{"formula": "tetragonal MgLa2CoC", "sg": "P4/mmm", "case": "P = 4 GPa", "xc": "PBEsol+DMFT", "electronic heat capacity coefficient γ [mJ/(mol K²)]": 9.550}
{"formula": "rhombohedral ordered PbS0.5Se0.5", "sg": "R-3m", "xc": "r2SCAN", "lowest optical phonon at the zone centre (negative if imaginary) [cm⁻¹]": 36.04, "mean linear thermal expansion coefficient at 300 K [10⁻⁶/K]": 23.22, "thermal expansion coefficient across the c axis at 300 K [10⁻⁶/K]": 23.88, "thermal expansion coefficient along the c axis at 300 K [10⁻⁶/K]": 21.91, "mean Grüneisen parameter at 300 K": 2.637, "heat capacity at constant pressure at 300 K [J/(mol K)]": 51.52}
{"formula": "Mg2Pt4Pd2B", "case": "(101)-oriented film, slab thickness ca. 9 Å, Miller indices {111} in the underlying cubic lattice, Cd substitution at the outermost Mg positions", "xc": "PBEsol+DMFT", "electronic heat capacity coefficient γ [mJ/(mol K²)]": 10.449}
{"formula": "monoclinic Cu2CdSnSe2S2", "sg": "C2", "xc": "r2SCAN", "isochoric heat capacity (50 K) [J/(mol K)]": 72.8, "isochoric heat capacity (100 K) [J/(mol K)]": 131.2, "isochoric heat capacity (200 K) [J/(mol K)]": 175.2, "isochoric heat capacity (298 K) [J/(mol K)]": 187.2, "isochoric heat capacity (600 K) [J/(mol K)]": 196.8, "isochoric heat capacity (1000 K) [J/(mol K)]": 198.4}
{"formula": "orthorhombic PuReB2", "sg": "Pnma", "xc": "r2SCAN", "energy above hull [meV/atom]": 31, "cohesive energy [eV/atom]": 6.23, "states at Fermi level [per eV per atom]": 0.75, "unenhanced Sommerfeld coefficient [mJ/(mol K²)]": 7.08, "density [g/cm³]": 14.76, "formation energy with spin-orbit coupling [eV/atom]": -0.471}
{"formula": "TiSn3O8", "sg": "Immm", "xc": "r2SCAN", "volume at 300 K [Å³/atom]": 11.78, "density at 300 K [g/cm³]": 6.25, "static bulk modulus [GPa]": 210, "bulk modulus at 0 K [GPa]": 204, "bulk modulus at 300 K [GPa]": 202, "heat capacity at constant pressure at 300 K [J/(mol K)]": 224}
{"formula": "orthorhombic PdSe2", "sg": "Pbca", "xc": "r²SCAN+rVV10", "vibrational entropy (50 K) [J/(mol K)]": 15.3, "vibrational entropy (100 K) [J/(mol K)]": 40.8, "vibrational entropy (200 K) [J/(mol K)]": 81.3, "vibrational entropy (298 K) [J/(mol K)]": 108.6, "vibrational entropy (600 K) [J/(mol K)]": 159.3, "vibrational entropy (1000 K) [J/(mol K)]": 197.4}
{"formula": "rhombohedral CaLa2Rh", "sg": "R-3m", "xc": "r2SCAN", "energy above hull [meV/atom]": 39, "cohesive energy [eV/atom]": 4.27, "states at Fermi level [per eV per atom]": 0.95, "unenhanced Sommerfeld coefficient [mJ/(mol K²)]": 8.92, "density [g/cm³]": 4.74}
{"formula": "monoclinic Ca3Mg7Rh4", "sg": "C2/m", "xc": "r2SCAN", "energy above hull [meV/atom]": 52, "cohesive energy [eV/atom]": 3.20, "states at Fermi level [per eV per atom]": 0.35, "unenhanced Sommerfeld coefficient [mJ/(mol K²)]": 11.6, "density [g/cm³]": 3.99}
{"formula": "rhombohedral ZrNb2C2", "sg": "R-3m", "case": "in the unit cell of TaNb2C2", "xc": "PBEsol+DMFT", "electronic heat capacity coefficient γ [mJ/(mol K²)]": 3.145}
{"formula": "tetragonal TiAlC2", "sg": "P4/mmm", "xc": "r2SCAN", "entropy at 298.15 K [J/(mol K)]": 60.44}
{"formula": "orthorhombic BaAg2InGe", "sg": "Imm2", "xc": "r2SCAN", "energy above hull [meV/atom]": 24, "cohesive energy [eV/atom]": 3.19, "states at Fermi level [per eV per atom]": 0.42, "unenhanced Sommerfeld coefficient [mJ/(mol K²)]": 4.95, "density [g/cm³]": 7.21}
{"formula": "BaCa2Ga4", "sg": "Immm", "xc": "r2SCAN", "energy above hull [meV/atom]": 35, "cohesive energy [eV/atom]": 3.03, "states at Fermi level [per eV per atom]": 0.61, "unenhanced Sommerfeld coefficient [mJ/(mol K²)]": 10.08, "density [g/cm³]": 4.25}
{"formula": "rhombohedral Hf2Mn3Al", "sg": "R-3m", "xc": "r2SCAN", "energy above hull [meV/atom]": 14, "cohesive energy [eV/atom]": 4.61, "states at Fermi level [per eV per atom]": 0.78, "unenhanced Sommerfeld coefficient [mJ/(mol K²)]": 11.10, "density [g/cm³]": 9.32, "formation energy with spin-orbit coupling [eV/atom]": -0.281}
{"formula": "SnHfO3", "sg": "R3m", "xc": "r2SCAN", "lowest optical phonon at the zone centre (negative if imaginary) [cm⁻¹]": 130.8, "mean Grüneisen parameter at 300 K": 0.464, "heat capacity at constant pressure at 300 K [J/(mol K)]": 102.40, "entropy at 298.15 K [J/(mol K)]": 123.35}
{"formula": "tetragonal HfNiGe2", "sg": "P4/nmm", "xc": "r2SCAN", "energy above hull [meV/atom]": 90, "cohesive energy [eV/atom]": 5.21, "states at Fermi level [per eV per atom]": 0.53, "unenhanced Sommerfeld coefficient [mJ/(mol K²)]": 4.96, "density [g/cm³]": 10.06, "formation energy with spin-orbit coupling [eV/atom]": -0.511}
{"formula": "orthorhombic TaNb14Pt", "sg": "Cmmm", "xc": "r2SCAN", "energy above hull [meV/atom]": 14, "cohesive energy [eV/atom]": 6.59, "states at Fermi level [per eV per atom]": 1.04, "unenhanced Sommerfeld coefficient [mJ/(mol K²)]": 39.0, "density [g/cm³]": 9.81, "formation energy with spin-orbit coupling [eV/atom]": -0.115}
{"formula": "tetragonal GaAlPBi", "sg": "P-4m2", "xc": "r2SCAN", "lowest optical phonon at the zone centre (negative if imaginary) [cm⁻¹]": 44.68, "mean linear thermal expansion coefficient at 300 K [10⁻⁶/K]": 6.066, "mean Grüneisen parameter at 300 K": 0.757, "heat capacity at constant pressure at 300 K [J/(mol K)]": 91.00, "entropy at 298.15 K [J/(mol K)]": 128.68}
{"formula": "orthorhombic HoReB4", "sg": "Pbam", "xc": "r2SCAN", "remark": "4f levels left out", "energy above hull [meV/atom]": 0.0, "states at Fermi level [per eV per atom]": 0.25, "unenhanced Sommerfeld coefficient [mJ/(mol K²)]": 3.60, "density [g/cm³]": 10.66, "formation energy with spin-orbit coupling [eV/atom]": -0.654}
{"formula": "cubic NpNi4Hg", "sg": "F-43m", "xc": "r2SCAN", "energy above hull [meV/atom]": 0.0, "cohesive energy [eV/atom]": 4.12, "states at Fermi level [per eV per atom]": 0.46, "unenhanced Sommerfeld coefficient [mJ/(mol K²)]": 6.48, "density [g/cm³]": 13.02, "formation energy with spin-orbit coupling [eV/atom]": -0.236}
{"formula": "Ni4Al", "case": "(001)-oriented film, t ≈ 7 Å, outermost Al atoms replaced with In", "xc": "PBEsol+DMFT", "electronic heat capacity coefficient γ [mJ/(mol K²)]": 37.455}
{"formula": "PtGe2", "sg": "Pnnm", "xc": "r²SCAN, harmonic, at constant volume", "harmonic heat capacity at 298 K by r2SCAN [J/(mol K)]": 71.1}
{"formula": "tetragonal Sc3IrGa2", "sg": "P4/mmm", "xc": "r2SCAN", "energy above hull [meV/atom]": 22, "cohesive energy [eV/atom]": 4.96, "states at Fermi level [per eV per atom]": 0.40, "unenhanced Sommerfeld coefficient [mJ/(mol K²)]": 5.70, "density [g/cm³]": 7.20, "formation energy with spin-orbit coupling [eV/atom]": -0.801}
{"formula": "Y6InS4", "sg": "Cmcm", "xc": "r2SCAN", "energy above hull [meV/atom]": 0.0, "cohesive energy [eV/atom]": 5.35, "states at Fermi level [per eV per atom]": 0.44, "unenhanced Sommerfeld coefficient [mJ/(mol K²)]": 11.6, "density [g/cm³]": 4.97}